At the r2SCAN0 level, LaO6SmTh2 (R-3m) shows a cell volume V (hexagonal axes) of 976.2 Å³ and a number of atoms in the cell of 60.
At the HSE06 level, CoGe2IrLu (I-4m2) shows a cell volume V (Z = 2) of 162.3 Å³.
According to r2SCAN, CaMgF4 (I41/a) has a cell volume V of 297.3 Å³ and a number of atoms in the cell of 24.
At the r2SCAN level, anti-CdI2-type Ag2F shows a cell volume V (Z = 1) of 44.48 Å³.
According to AM05, Fe3MnN4 (P-43m) has a cell volume V (Z = 1) of 73.52 Å³.
According to PBE, HfNb3O8 (Cmmm) has a cell volume V of 292.9 Å³, a number of atoms in the cell of 24 and a volume per atom of 12.20 Å³.
According to PET-OMat-S (machine-learned potential), GePdTi (P-62m) has a cell volume V of 142.7 Å³ and a number of atoms in the cell of 9.
According to PBE, Be2Ca3F10 (P-1) has a cell volume V of 196.6 Å³, a number of formula units Z of 1 and a volume per atom of 13.11 Å³.
According to PBEsol, B4TiY (Immm) has a cell volume V (12 atoms) of 121.3 Å³.
According to PBEsol, Au2GeSe3 (Imm2) has a cell volume V (12 atoms) of 297.2 Å³.
At the HISS level, Pb3STe2 (C2/m) shows a cell volume V (Z = 2) of 377.1 Å³.
At the HSE06+D3 level, β-Si2Th shows a cell volume V of 58.11 Å³ and a number of atoms in the cell of 3.
At the HSE06 level, ZnMnO2 (P3m1) shows a cell volume V (Z = 1) of 50.36 Å³ and a volume per atom of 12.59 Å³.
At the MACE-MPA-0 (machine-learned potential) level, N2O3Zr3 (Cmc21) shows a cell volume V of 473.7 Å³ and a number of atoms in the cell of 32.
According to PET-MAD-S 1.6 (machine-learned potential), MgGa2SiO6 (P-6m2) has a cell volume V of 100.7 Å³ and a number of formula units Z of 1.
At the TM level, HgOScSe (C2/m) shows a cell volume V of 297.1 Å³ and a number of atoms in the cell of 16.